## CsHfKSe₃ (space group No. 15)
r²SCAN+rVV10 results
energy above hull (E_hull): 24 meV per atom
cohesive energy E_c: 4.32 eV per atom
density: 4.77 g/cc
formation energy per atom including spin-orbit coupling: -1.571 eV per atom

## C₁₂H₆N₂O₄Pb (space group No. 31)
r²SCAN+rVV10 results
energy above hull (E_hull): 209 meV per atom
cohesive energy E_c: 5.54 eV per atom
density: 2.91 g/cc
formation energy per atom including spin-orbit coupling: -0.305 eV per atom

## C12H8CdN8S2 (space group P-1)
r²SCAN+rVV10 results
energy above hull (E_hull): 263 meV per atom
cohesive energy E_c: 5.00 eV per atom
density: 2.05 g/cc

## CeCl₆Co (space group No. 2)
r²SCAN+U+rVV10 results
energy above hull (E_hull): 61 meV per atom
density: 3.34 g/cc

## BiCl₆In (space group No. 5)
r²SCAN+rVV10 results
energy above hull (E_hull): 17 meV per atom
cohesive energy E_c: 2.96 eV per atom
density: 3.88 g/cc
formation energy per atom including spin-orbit coupling: -1.273 eV per atom

## Ba₅O₁₁Pt₂ (space group No. 15)
r²SCAN results
energy above hull (E_hull): 3 meV per atom
cohesive energy E_c: 4.92 eV per atom
density: 7.40 g/cc
formation energy per atom including spin-orbit coupling: -2.004 eV per atom

## Cl₆LaPuRb (space group No. 163)
r²SCAN+U results
energy above hull (E_hull): 49 meV per atom
density: 3.43 g/cc

## NaRhSi2O6 (space group C2/c)
r²SCAN results
energy above hull (E_hull): 11 meV per atom
cohesive energy E_c: 5.64 eV per atom
density: 4.30 g/cc

## CuErS₃Sr (space group No. 63)
r²SCAN results
remark: 4f levels left out
energy above hull (E_hull): 0.0 meV per atom
density: 5.36 g/cc

## AcIO₂Pb (space group No. 11)
r²SCAN+rVV10 results
energy above hull (E_hull): 47 meV per atom
cohesive energy E_c: 5.15 eV per atom
density: 7.31 g/cc
formation energy per atom including spin-orbit coupling: -2.271 eV per atom

## BiCl₆Sb (space group No. 1)
r²SCAN+rVV10 results
energy above hull (E_hull): 47 meV per atom
cohesive energy E_c: 2.77 eV per atom
density: 3.80 g/cc
formation energy per atom including spin-orbit coupling: -1.064 eV per atom

## KCuIrBr6 (space group C2)
r²SCAN+rVV10 results
energy above hull (E_hull): 56 meV per atom
cohesive energy E_c: 3.09 eV per atom
density: 4.84 g/cc
formation energy per atom including spin-orbit coupling: -0.698 eV per atom

## cesium hexafluoroaurate (CsAuF₆) (space group No. 148)
r²SCAN results
energy above hull (E_hull): 0.0 meV per atom
cohesive energy E_c: 2.89 eV per atom
density: 5.18 g/cc
formation energy per atom including spin-orbit coupling: -1.754 eV per atom

## C₃Ca₂Na₂O₉ (space group No. 38)
r²SCAN results
energy above hull (E_hull): 0.0 meV per atom
cohesive energy E_c: 5.66 eV per atom
density: 2.64 g/cc
expt.: density = 2.6 g/cm³ (shortite, printed as specific gravity)

## CsH₄KPd (space group No. 119)
r²SCAN results
energy above hull (E_hull): 26 meV per atom
cohesive energy E_c: 2.47 eV per atom
density: 3.02 g/cc

## C₉H₁₀N₂O₅ (space group No. 2)
r²SCAN+rVV10 results
energy above hull (E_hull): 172 meV per atom
cohesive energy E_c: 4.96 eV per atom
density: 1.64 g/cc